Ti$_{2}$Ru$_{4}$PtAl$_{3}$ (space group R3m), Pt$_{\mathrm{Ru}}^{×}$ (site 2 of 4), vs. pure elements, 30 atoms/cell
functional: r²SCAN+SOC
remark: doubtful: it includes the strain energy of another functional's geometry
E$_{form}$: -0.9 eV

Zr$_{2}$PtNi$_{3}$Si$_{4}$ (space group P$\bar{4}$m2)
functional: vdW-DF2
volume: 15 A^3/atom

2H-MoSeS (space group P63mc), interstitial S
functional: r²SCAN+rVV10 with HSE06 band edges
remark: further charges may be stable
(0/2-) level relative to the valence band maximum: 1.27 eV
(0/2-) level's depth below the conduction band minimum: 0.09 eV

AgMnHF$_{6}$ (space group P1)
functional: r²SCAN+U
theoretical energy gap: 0.3 eV

Ca$_{2}$Au$_{3}$As (space group Fmmm)
functional: DFT (r2SCAN)
N(E$_{F}$): 0.33 per eV per atom

VTeF$_{2}$ (space group P2/c)
functional: r²SCAN+U+rVV10
electric field gradient (EFG) V$_{zz}$ at vanadium nuclei: 2.22 ×10²¹ V/m²
quadrupole asymmetry parameter for vanadium: 0.02
modulus of the vanadium nuclear quadrupole coupling e²Qq/h: 2.79 MHz
highest-frequency V NQR line: 0.597 MHz
electric field gradient (EFG) V$_{zz}$ at tellurium nuclei: -60.6 ×10²¹ V/m²
quadrupole asymmetry parameter for tellurium: 0.12

C$_{8}$H$_{12}$MnN$_{10}$O$_{2}$ (space group Cc)
functional: r²SCAN+rVV10 shifted to the HSE06 gap
refractive index n at 11° from [100] (λ = 589 nm): 1.55
b-axis refractive index at 589 nm: 1.71
index of refraction at 589 nm for light polarized 35° from the c-axis: 1.76

rhombohedral Bi$_{3}$Se$_{4}$(0001) deposited on cubic MgPd(111)
functional: r²SCAN+rVV10
interfacial work of separation: 1.37 J m-2
d$_{min}$ (film–substrate): 2.67 angstrom
junction contact potential: 0.505 eV

Cs$_{2}$KAmBr$_{6}$ (space group Fm$\bar{3}$m)
functional: hybrid DFT (HSE06)
theoretical energy gap: 2.7 eV

PdCd (space group Pnma)
functional: DFT (r2SCAN)
remark: without LO-TO splitting
highest-frequency Γ mode without LO–TO splitting: 181 1/cm

Ti$_{5}$Si (space group R32), dilute As impurity
functional: DFT (r2SCAN)
remark: it replaces Si; with a chemical potential of -2.14 eV for the replaced atom
dissolution energy from the elemental solute: -2.41 eV

RbCeSe$_{4}$ (space group P4/nbm)
functional: r²SCAN+rVV10
hull distance: 23 meV/atom
cohesive energy E$_{c}$: 4.03 eV per atom
mass per unit volume: 5.13 g/cm^3

PdSeO4 (space group C2/c)
functional: DFT (r2SCAN)
theoretical slope of the minimum direct gap vs. ln(V/V$_{0}$): -0.75 eV
bulk modulus: 13.6 GPa

MgZrN$_{2}$ (space group I4$_{1}$/amd), Li$_{\mathrm{Mg}}$, under the most favorable growth conditions for the defect
functional: r²SCAN with HSE06 band edges
formation energy E$_{f}$ of the defect with charge 0 for a Fermi level at the top of the valence band: 1.98 eV
formation energy E$_{f}$ of the defect with charge -1 for a Fermi level at the top of the valence band: 1.98 eV

Y$_{2}$Ni$_{3}$AgSi$_{4}$ (space group P$\bar{4}$m2)
functional: DFT (r2SCAN)
average Bader volume of Y: 14.5 Å3
average Bader volume of Ni: 15.0 Å3
average Bader volume of Ag: 18.3 Å3
average Bader volume of Si: 15.7 Å3

PtSi$_{3}$P$_{2}$(20$\bar{3}$) (space group P1), SiP termination above PtSi$_{2}$P, from the bulk band edges
functional: DFT (r2SCAN)
surface IP: 5.2 eV